Task: estimate the r2SCAN+U result for Ir2Cu3Li2NaO12 (space group Pn-3).
Answer: unit cell volume 396.0 Å³ and number of formula units Z 2

Q: What does hybrid DFT (HSE06) give for lutetium oxybromide (space group P4/nmm)?
A: The unit-cell volume (6 atoms) is 131.0 Å³ and the volume per atom is 21.83 Å³.

Task: estimate the r2SCAN+rVV10 result for Mg2LiCsCl6 (space group C2/c).
Answer: unit cell volume 1221 Å³ and number of formula units Z 4

Q: What does DFT (LDA) give for PbMgSeTe (space group R3m)?
A: The volume of the conventional unit cell (hexagonal axes) is 312.4 Å³ and the number of formula units Z is 3.

Task: estimate the BLYP result for half-Heusler yttrium platinum bismuthide.
Answer: volume of the conventional unit cell 322.0 Å³, number of formula units Z 4 and volume per atom 26.84 Å³

Q: What does PET-OMAD-S (machine-learned potential) give for PdPtSi2 (space group Pmc21)?
A: The unit cell volume (Z = 2) is 117.7 Å³ and the volume per atom is 14.71 Å³.

Q: What does DFT (r2SCAN) give for NiZnAs (space group Pmn21)?
A: The cell volume is 175.4 Å³ and the number of atoms in the cell is 12.

Task: estimate the DFT (PBE) result for PZT 50/50 (space group Pmm2).
Answer: unit cell volume (10 atoms) 144.4 Å³

Q: What does DFT (PBEsol) give for LuRbAsI (space group R3m)?
A: The unit cell volume (hexagonal axes) is 394.5 Å³ and the number of formula units Z is 3.

Q: What does MS1 give for V3Ir5 (space group Amm2)?
A: The unit cell volume (16 atoms) is 215.7 Å³.

Task: estimate the hybrid DFT (HSE06) result for MgLiAs (space group F-43m).
Answer: volume of the unit cell 234.2 Å³, number of formula units Z 4 and volume per atom 19.52 Å³

Task: estimate the DFT (PBEsol) result for GaIn5N3As3 (space group Cm).
Answer: volume of the conventional unit cell 486.0 Å³ and number of atoms in the cell 24

Q: What does r2SCAN+rVV10 give for TcCsCl6 (space group C2/c)?
A: The unit cell volume is 852.5 Å³ and the number of atoms in the cell is 32.

Q: What does DFT (LDA) give for gold dioxide (space group I41/amd)?
A: The unit cell volume is 163.9 Å³ and the number of formula units Z is 4.

Task: estimate the DFT (LDA) result for Mg4CsP3 (space group P4/mmm).
Answer: unit cell volume (Z = 1) 189.1 Å³

Q: What does DFT (LDA) give for Ca3InO (space group Pm-3m)?
A: The unit cell volume (Z = 1) is 106.8 Å³ and the volume per atom is 21.37 Å³.

Task: estimate the PET-OMat-S (machine-learned potential) result for ScFe6Ga6 (space group Immm).
Answer: cell volume V 361.9 Å³ and number of formula units Z 2

Q: What does r2SCAN+rVV10 give for LiSbSeS (space group Pnma)?
A: The unit cell volume (16 atoms) is 373.9 Å³.

Task: estimate the SCAN result for niobium carbide (space group P-6m2).
Answer: cell volume V (2 atoms) 23.49 Å³ and volume per atom 11.74 Å³

Q: What does rev-vdW-DF2 give for Cs5CuSbAs (space group R3m)?
A: The volume of the unit cell (hexagonal axes) is 1015 Å³ and the number of formula units Z is 3.

Task: estimate the DFT (r2SCAN) result for rock salt scandium nitride (space group Fm-3m).
Answer: cell volume V 91.00 Å³ and number of formula units Z 4

Q: What does rSCAN give for CuPt-type GaInAs2?
A: The volume of the conventional unit cell (hexagonal axes) is 307.2 Å³ and the number of formula units Z is 3.

Task: estimate the r2SCAN+rVV10 result for InSrCsBr6 (space group P312).
Answer: volume of the unit cell (Z = 1) 371.4 Å³ and volume per atom 41.27 Å³

Q: What does DFT (r2SCAN) give for Nb11Cr (space group Cmmm)?
A: The unit cell volume is 419.1 Å³ and the number of atoms in the cell is 24.

Task: estimate the DFT (r2SCAN) result for ZnLi2GeS4 (space group Pmn21).
Answer: cell volume 318.6 Å³ and number of formula units Z 2

Q: What does hybrid DFT (HSE06) give for scandium(III) sulfide (space group C2/c)?
A: The volume of the unit cell (20 atoms) is 424.5 Å³.

Q: What does GFN1-xTB (tight binding) give for PtZrS4 (space group I41md)?
A: The conventional cell volume is 493.3 Å³ and the number of atoms in the cell is 24.

Q: What does r2SCAN+rVV10 give for BeGeSb2 (space group I-42d)?
A: The unit cell volume is 402.4 Å³, the number of atoms in the cell is 16 and the volume per atom is 25.15 Å³.

Q: What does MACE-MPA-0 (machine-learned potential) give for Ni4Ti3Ge4 (space group Immm)?
A: The cell volume is 307.2 Å³ and the number of atoms in the cell is 22.

Q: What does SevenNet-0 (machine-learned potential) give for SiGe2 (space group C2221)?
A: The cell volume V (Z = 8) is 508.8 Å³.

Q: What does r2SCAN+rVV10 give for antimony selenide (space group C2/m)?
A: The unit cell volume (Z = 4) is 555.2 Å³ and the volume per atom is 27.76 Å³.

Q: What does SevenNet-l3i5 (machine-learned potential) give for GaAgOS (space group P3m1)?
A: The unit cell volume is 67.12 Å³, the number of atoms in the cell is 4 and the volume per atom is 16.78 Å³.